DFT results

HfOs (space group Pm-3m) / r2SCAN / total spin moment per formula unit: 0.00 μB
VSn2 (space group No. 70) / PBEsol / magnetic moment: 0.00 μB per formula unit
RbMn3TaO9 (space group No. 188) / r2SCAN (remark: another spin order may be lower) / net magnetic moment: 9.00 μB per formula unit
Zr2Ge2SbTe (space group P21/m) / r2SCAN / total magnetic moment: 0.00 μB/formula unit
LiCr3O8 (space group Pnnm) / r2SCAN (remark: not the ground state) / net moment: 3.0 μB/formula unit
NaLi2YSb2 (space group No. 164) / HSE06 / magnetic moment per formula unit: 0.00 μB
Ti2CrCoPt2Al2 (space group No. 47) / v2-sregTM (remark: another spin order may be lower) / magnetic moment: 1.01 μB/formula unit
Sr2NiTaO6 (space group No. 225) / HSE12 / total spin moment: 1.0 μB/formula unit